formula	space group	system	theory	remark	result
Os3As4Te2	Pnnm	-	r2SCAN+rVV10	the crystal is unstable	energy released on O2 uptake 4.26 eV per molecule
RbSb2	C2/m	-	r2SCAN+rVV10	-	energy released on O2 uptake 5.54 eV per molecule; first-step gravimetric O2 capacity 6.1 %
LaYOs4P4	P4/mmm	species: O2	r²SCAN	-	energy released on O2 uptake 9.41 eV per molecule; first-step gravimetric O2 capacity 1.4 %
BaAg2Bi2	P4/nmm	species: O2	r²SCAN	-	energy released on O2 uptake 6.66 eV per molecule; first-step gravimetric O2 capacity 0.7 %